1. Y4N2S3 (Pnnm), Mg on Y's site, site 4g at 0.21 0.44 0: r2SCAN with HSE06 band edges (remark: further charges may be stable) number of unpaired electrons per defect of charge +2 1, number of unpaired electrons per defect of charge +1 0.00, number of unpaired electrons per defect of charge -1 0.00
2. OsTe2 (Pnnm), Os vacancy: r2SCAN with HSE06 band edges (remark: further charges may be stable) number of unpaired electrons per defect of charge 0 0.00, number of unpaired electrons per defect of charge -1 1, number of unpaired electrons per defect of charge -2 0.00
3. delafossite CuScO2 (R-3m), Sc on Cu's site: r2SCAN with HSE06 band edges number of unpaired electrons per defect of charge +2 0.00, number of unpaired electrons per defect of charge +1 1, number of unpaired electrons per defect of charge 0 0.00, number of unpaired electrons per defect of charge -1 1, number of unpaired electrons per defect of charge -2 0.00
4. brookite TiO2 (Pbca), interstitial Li: r2SCAN with HSE06 band edges (remark: further charges may be stable) number of unpaired electrons per defect of charge +1 0.00, number of unpaired electrons per defect of charge 0 1
5. fibrous red P (P-1), S_P, 2i site at (0.29, 0.37, 0.33): r2SCAN+rVV10 with HSE06 band edges number of unpaired electrons per defect of charge +1 0.00, number of unpaired electrons per defect of charge 0 1, number of unpaired electrons per defect of charge -1 0.00
6. BeTe4Zn3 (P-43m), V_Be: r2SCAN+rVV10 with HSE06 band edges (remark: further charges may be stable) number of unpaired electrons per defect of charge -1 1, number of unpaired electrons per defect of charge -2 0.00
7. epsilon-Bi2O3 (Pccn), V_Bi: r2SCAN with HSE06 band edges number of unpaired electrons per defect of charge +3 0.00, number of unpaired electrons per defect of charge +2 1, number of unpaired electrons per defect of charge +1 2, number of unpaired electrons per defect of charge 0 1, number of unpaired electrons per defect of charge -1 0.00, number of unpaired electrons per defect of charge -3 0.00
8. hexagonal perovskite Ba5O15Ta4, Ta_i: r2SCAN with HSE06 band edges (remark: further charges may be stable) number of unpaired electrons per defect of charge +5 0.00, number of unpaired electrons per defect of charge +3 0.00, number of unpaired electrons per defect of charge +2 1
9. Er3CuSnS7 (P63), V on Sn's site: r2SCAN with HSE06 band edges number of unpaired electrons per defect of charge +1 0.00, number of unpaired electrons per defect of charge 0 1, number of unpaired electrons per defect of charge -1 2, number of unpaired electrons per defect of charge -3 2
10. Al11NO15 (P1), Al_N: r2SCAN with HSE06 band edges number of unpaired electrons per defect of charge +4 0.00, number of unpaired electrons per defect of charge +3 1, number of unpaired electrons per defect of charge +1 1, number of unpaired electrons per defect of charge 0 0.00, number of unpaired electrons per defect of charge -1 1
11. F8Sn3 (P2_1/c), Cl_F, 4e site (0.31, 0.04, 0.14): r2SCAN+rVV10 with HSE06 band edges (remark: further charges may be stable) number of unpaired electrons per defect of charge +2 0.00, number of unpaired electrons per defect of charge +1 1, number of unpaired electrons per defect of charge 0 0.00
12. KSrCoH6 (F-43m), interstitial H: r2SCAN with HSE06 band edges number of unpaired electrons per defect of charge +1 0.00, number of unpaired electrons per defect of charge 0 1, number of unpaired electrons per defect of charge -1 0.00
13. CuPt-ordered In0.5Ga0.5P (R3m), V_Ga: r2SCAN with HSE06 band edges number of unpaired electrons per defect of charge +1 0.00, number of unpaired electrons per defect of charge 0 1, number of unpaired electrons per defect of charge -1 0.00, number of unpaired electrons per defect of charge -3 0.00
14. high-temperature La2O6W, W_La, 4b position, fractional coordinates 0.16, 0.01, 0.51: r2SCAN with HSE06 band edges (remark: further charges may be stable) number of unpaired electrons per defect of charge +3 0.00, number of unpaired electrons per defect of charge +2 1, number of unpaired electrons per defect of charge +1 0.00
15. Ba2FO3Sc (I4mm), Sc_Ba, 2a site at (0, 0, 0.28): r2SCAN with HSE06 band edges number of unpaired electrons per defect of charge +1 0.00, number of unpaired electrons per defect of charge 0 1
16. zinc-blende BP, Be_B: r2SCAN with HSE06 band edges number of unpaired electrons per defect of charge 0 1, number of unpaired electrons per defect of charge -1 0.00
17. 1T-S2Ti, Cr_Ti: r2SCAN+rVV10 with HSE06 band edges (remark: further charges may be stable) number of unpaired electrons per defect of charge -1 3
18. Ba3MgO9Ta2 (P-3m1), Li_Mg: r2SCAN with HSE06 band edges number of unpaired electrons per defect of charge +2 1, number of unpaired electrons per defect of charge +1 0.00, number of unpaired electrons per defect of charge 0 1, number of unpaired electrons per defect of charge -1 0.00
19. GaInO4Zn (R3m), N_O, 3a site at (0, 0, 0.1): r2SCAN with HSE06 band edges number of unpaired electrons per defect of charge +1 0.00, number of unpaired electrons per defect of charge 0 1, number of unpaired electrons per defect of charge -1 0.00
20. Ca2MgO3 (P-3m1), N_O, Wyckoff position 2d (1/3, 2/3, 0.85): r2SCAN with HSE06 band edges number of unpaired electrons per defect of charge +2 1, number of unpaired electrons per defect of charge +1 2, number of unpaired electrons per defect of charge 0 1, number of unpaired electrons per defect of charge -1 0.00
21. C10H12CdN4O4 (P-1), F_O, 2i site at (0.13, 0.29, 0.89): r2SCAN+rVV10 with HSE06 band edges number of unpaired electrons per defect of charge +1 0.00, number of unpaired electrons per defect of charge 0 1, number of unpaired electrons per defect of charge -1 0.00
22. S2Sr3Te (Immm), Te_S: r2SCAN+rVV10 with HSE06 band edges number of unpaired electrons per defect of charge +1 1, number of unpaired electrons per defect of charge 0 0.00
23. Cu6NbVTe8 (P-42m), interstitial H: r2SCAN+rVV10 with HSE06 band edges number of unpaired electrons per defect of charge +1 0.00, number of unpaired electrons per defect of charge 0 1, number of unpaired electrons per defect of charge -1 0.00
24. AsMg2P3Si2 (C2), Al_Si: r2SCAN with HSE06 band edges number of unpaired electrons per defect of charge 0 1, number of unpaired electrons per defect of charge -1 0.00
25. AsRuSe (P2_1), V_As, 2a site at (0.35, 0.63, 0.38): r2SCAN with HSE06 band edges number of unpaired electrons per defect of charge 0 1, number of unpaired electrons per defect of charge -1 0.00
26. AgCd2GaSe4 (I-42m), N_Se: r2SCAN+rVV10 with HSE06 band edges (remark: further charges may be stable) number of unpaired electrons per defect of charge 0 1, number of unpaired electrons per defect of charge -1 0.00
27. CaMg2N2 (P-3m1), La on Ca's site: r2SCAN with HSE06 band edges (remark: further charges may be stable) number of unpaired electrons per defect of charge +1 0.00, number of unpaired electrons per defect of charge 0 1
28. ZnGa4As4S (R3m), Eu on Zn's site: r2SCAN with HSE06 band edges number of unpaired electrons per defect of charge 0 7
29. C3Mg2 (C2/m), N_C, 4i site at (0.2, 0, 0.24): r2SCAN with HSE06 band edges number of unpaired electrons per defect of charge +1 0.00, number of unpaired electrons per defect of charge 0 1, number of unpaired electrons per defect of charge -1 0.00
30. B3HoLi6O9 (P2_1/c), B_i: r2SCAN with HSE06 band edges (remark: further charges may be stable) number of unpaired electrons per defect of charge +3 0.00, number of unpaired electrons per defect of charge +1 0.00, number of unpaired electrons per defect of charge -1 0.00, number of unpaired electrons per defect of charge -2 1, number of unpaired electrons per defect of charge -3 0.00
31. Bi2MgO4 (C2/m), V_Bi: r2SCAN with HSE06 band edges number of unpaired electrons per defect of charge +3 0.00, number of unpaired electrons per defect of charge +2 1, number of unpaired electrons per defect of charge +1 0.00, number of unpaired electrons per defect of charge 0 1, number of unpaired electrons per defect of charge -1 0.00, number of unpaired electrons per defect of charge -2 1
32. ErMoO4Cl (C2/m), O vacancy, site 4i at 0.46 0 0.2: r2SCAN with HSE06 band edges (remark: further charges may be stable) number of unpaired electrons per defect of charge +2 0.00, number of unpaired electrons per defect of charge +1 1, number of unpaired electrons per defect of charge 0 0.00